According to DFT-r2SCAN, Ga₃ZnPd₄La₂ (space group P-4m2, tetragonal) has an occupation n_3d per Zn atom of 10, a centre of gravity of the occupied Zn 3d states with respect to the Fermi energy of -7.41 eV, an occupation n_4s per Ga atom of 1.2, a centre of gravity of the occupied Ga 4s states with respect to the Fermi energy of -6.62 eV, an occupation n_4p per Ga atom of 2.2 and a centre of gravity of the occupied Ga 4p states with respect to the Fermi energy of -2.61 eV.

According to DFT-r2SCAN, GaMgSr (space group C2/m, monoclinic) has an occupation n_4s per Ga atom of 1.5, a centre of gravity of the occupied Ga 4s states with respect to the Fermi energy of -5.98 eV, an occupation n_4p per Ga atom of 3.3 and a centre of gravity of the occupied Ga 4p states with respect to the Fermi energy of -1.57 eV.